DFT results

We ran PET-MAD, harmonic, at constant volume, on a structure that the potential relaxed and DFT didn't on orthorhombic AlPtBiSe4 [Pnma] and found that its harmonic heat capacity at 298 K by a learned potential is 163.8 J/(mol K). When CaSnSb [P4/nmm] is calculated with r2SCAN+rVV10, the energy above hull is 44 meV/atom, the cohesive energy is 3.51 eV/atom, the states at Fermi level is 0.27 per eV per atom, the unenhanced Sommerfeld coefficient is 1.95 mJ/(mol K²), the density is 5.06 g/cm³ and the formation energy with spin-orbit coupling is -0.685 eV/atom. We ran PBEsol+DMFT on rhombohedral NiPdCo3 [R3m] and found that its electronic heat capacity coefficient γ is 72.65 mJ/(mol K²). We ran r2SCAN+rVV10 on Ti17.3Ta9.8Al5.5O67.4 glass (remark: a learned potential made the glass) and found that its vibrational entropy at 300 K is 2.09 k_B per atom and its zero-point energy is 76.5 meV/atom. We ran r2SCAN on Y2MgIn [Fm-3m] and found that its energy above hull is 0.0 meV/atom, its cohesive energy is 3.51 eV/atom, its states at Fermi level is 0.65 per eV per atom, its unenhanced Sommerfeld coefficient is 6.08 mJ/(mol K²) and its density is 4.95 g/cm³. We ran PET-OMAD-S (machine-learned potential) on RuIr [P4/mmm] and found that its entropy at 298.15 K is 62.98 J/(mol K). We ran r2SCAN on InAsO4 [Cmmm] and found that its lowest optical phonon at the zone centre (negative if imaginary) is 80.08 cm⁻¹, its mean linear thermal expansion coefficient at 300 K is 5.748 10⁻⁶/K, its mean Grüneisen parameter at 300 K is 1.198, its heat capacity at constant pressure at 300 K is 110.16 J/(mol K) and its entropy at 298.15 K is 107.16 J/(mol K). Experimentally, InAsO4 (phase not stated) has a heat capacity of 119.32 J/(mol K) (298 K). We ran r2SCAN on Fe2P-type Pt2Ge [P-62m] and found that its energy above hull is 68 meV/atom, its cohesive energy is 5.44 eV/atom, its states at Fermi level is 0.19 per eV per atom, its unenhanced Sommerfeld coefficient is 1.35 mJ/(mol K²), its density is 16.55 g/cm³ and its formation energy with spin-orbit coupling is -0.309 eV/atom. We ran r2SCAN+U on orthorhombic PaCrSb2O8 [Cmmm] and found that its energy above hull is 205 meV/atom, its states at Fermi level is 0.09 per eV per atom, its unenhanced Sommerfeld coefficient is 2.5 mJ/(mol K²), its density is 6.93 g/cm³ and its formation energy with spin-orbit coupling is -2.259 eV/atom. We ran PBEsol+DMFT on orthorhombic SnW3V2 [Cmmm] and found that its electronic heat capacity coefficient γ is 9.570 mJ/(mol K²). We ran PBEsol+DMFT on tetragonal In2Co2Ir2ZrHf [P-4m2] and found that its electronic heat capacity coefficient γ is 46.536 mJ/(mol K²). We ran PBEsol+DMFT on orthorhombic lithium rhodate(IV) (Li2RhO3) [Immm] and found that its electronic heat capacity coefficient γ is 11.238 mJ/(mol K²). When rhombohedral In2Sc3 [R-3m] is calculated with r2SCAN, the energy above hull is 48 meV/atom, the cohesive energy is 3.84 eV/atom, the states at Fermi level is 0.86 per eV per atom, the unenhanced Sommerfeld coefficient is 10.15 mJ/(mol K²) and the density is 5.28 g/cm³. We ran PBEsol+DMFT on TiVMo2N4 [P2/m] and found that its electronic heat capacity coefficient γ is 9.920 mJ/(mol K²). We ran r2SCAN on orthorhombic Rh5Sc3 [Cmmm] and found that its energy above hull is 43 meV/atom, its cohesive energy is 5.73 eV/atom, its states at Fermi level is 0.75 per eV per atom, its unenhanced Sommerfeld coefficient is 14.08 mJ/(mol K²) and its density is 8.61 g/cm³. We ran PET-MAD, harmonic, on a structure that the potential relaxed and DFT didn't on orthorhombic Cu4NiP2 [Cmcm] and found that its ratio of the lowest phonon gap's upper edge to its lower (1 if there is no gap) by a learned potential is 1.4, its zero-point energy by a learned potential is 33.9 meV per atom and its vibrational entropy at 298 K by a learned potential is 227.5 J/(mol K). We ran r2SCAN on hexagonal ditungsten nitride (W2N) [P63/mmc] and found that its specific heat at 300 K is 0.168 J/(g K) and its electrons part of heat capacity is 1.2 J/(mol K). When monoclinic OsPb2Na2O6 [C2/m] is calculated with r2SCAN, the energy above hull is 107 meV/atom, the cohesive energy is 4.32 eV/atom, the states at Fermi level is 0.13 per eV per atom, the unenhanced Sommerfeld coefficient is 3.4 mJ/(mol K²), the density is 7.13 g/cm³ and the formation energy with spin-orbit coupling is -1.271 eV/atom. We ran r2SCAN on tetragonal RhTaZr2 [P4/mmm] and found that its energy above hull is 58 meV/atom, its cohesive energy is 6.58 eV/atom, its states at Fermi level is 0.76 per eV per atom, its unenhanced Sommerfeld coefficient is 7.12 mJ/(mol K²), its density is 10.23 g/cm³ and its formation energy with spin-orbit coupling is -0.390 eV/atom. When monoclinic FeZnAg2O4 [P2/m] is calculated with r2SCAN+U, the energy above hull is 48 meV/atom, the states at Fermi level is 0.46 per eV per atom, the unenhanced Sommerfeld coefficient is 8.64 mJ/(mol K²) and the density is 6.78 g/cm³. We ran PBEsol+DMFT on the (110) facet of cubic IrRuSc2 [Fm-3m] (slab thickness = 4.5 Å) and found that its electronic heat capacity coefficient γ is 15.420 mJ/(mol K²). When tetragonal CoFe2 [I4/mmm] is calculated with r2SCAN, the energy above hull is 0.0 meV/atom, the cohesive energy is 4.85 eV/atom, the states at Fermi level is 0.31 per eV per atom, the unenhanced Sommerfeld coefficient is 2.16 mJ/(mol K²) and the density is 8.20 g/cm³. We ran PBEsol+DMFT on tetragonal TiZrGe2Te2 [P4mm] and found that its electronic heat capacity coefficient γ is 2.862 mJ/(mol K²). We ran r2SCAN+rVV10, harmonic, at constant volume on rhombohedral Li2ZnC2O6 [R-3] and found that its harmonic heat capacity at 298 K by r2SCAN is 172 J/(mol K). We ran PBEsol+DMFT on hexagonal Mo3RbSe3 [P63/m] and found that its electronic heat capacity coefficient γ is 2.107 mJ/(mol K²). We ran r2SCAN on K3Au2 [Immm] and found that its energy above hull is 6 meV/atom, its cohesive energy is 2.16 eV/atom, its states at Fermi level is 0.34 per eV per atom, its unenhanced Sommerfeld coefficient is 4.00 mJ/(mol K²), its density is 4.90 g/cm³ and its formation energy with spin-orbit coupling is -0.254 eV/atom. We ran r2SCAN on triclinic Ir4Rh5W [P1] and found that its energy above hull is 41 meV/atom, its cohesive energy is 6.48 eV/atom, its states at Fermi level is 0.96 per eV per atom, its unenhanced Sommerfeld coefficient is 22.6 mJ/(mol K²), its density is 17.31 g/cm³ and its formation energy with spin-orbit coupling is -0.122 eV/atom. When monoclinic ZrU3C4 [P2/c] is calculated with r2SCAN, the energy above hull is 24 meV/atom, the cohesive energy is 6.99 eV/atom, the states at Fermi level is 0.70 per eV per atom, the unenhanced Sommerfeld coefficient is 13.20 mJ/(mol K²), the density is 11.85 g/cm³ and the formation energy with spin-orbit coupling is -0.496 eV/atom. We ran r2SCAN on tetragonal Pt6MnSc [P4/mmm] and found that its energy above hull is 7 meV/atom, its cohesive energy is 5.98 eV/atom, its states at Fermi level is 0.80 per eV per atom, its unenhanced Sommerfeld coefficient is 15.12 mJ/(mol K²), its density is 17.17 g/cm³ and its formation energy with spin-orbit coupling is -0.782 eV/atom. When CoIrNiAl [Pmmm] is calculated with PBEsol+DMFT, the electronic heat capacity coefficient γ is 22.076 mJ/(mol K²). We ran r2SCAN, harmonic, at constant volume on orthorhombic VNa5O5 [Pbcm] and found that its harmonic heat capacity at 298 K by r2SCAN is 224 J/(mol K). We ran r2SCAN, harmonic on hexagonal TaYB4 [P6/mmm] and found that its ratio of the lowest phonon gap's upper edge to its lower (1 if there is no gap) by r2SCAN is 1.38, its zero-point energy by r2SCAN is 87.4 meV per atom and its vibrational entropy at 298 K by r2SCAN is 82.2 J/(mol K).